DFT results

1. CoSb2O3I2 [P-1]: r2SCAN+U+rVV10 electron affinity of the monolayer 3.69 eV, geometric thickness of one layer (without vdW radii) 6.53 Å, stacking period per layer in the parent crystal 8.60 Å, closest atomic contact between neighboring layers 3.94 Å